Calculated properties

[HSE06 hybrid DFT] gallium aluminum telluride Ga2AlTe3 (space group C2/m, no. 12), wavelength: 405: refractive index at 405 nm on HSE06's bands = 3.70, birefringence at 405 nm on HSE06's bands = 0.416